Simulation summary

Calculations on KSnSb [P63mc] with PET-OMAD-S (machine-learned potential) yield a unit cell volume (6 atoms) of 213.4 Å³ and a volume per atom of 35.57 Å³.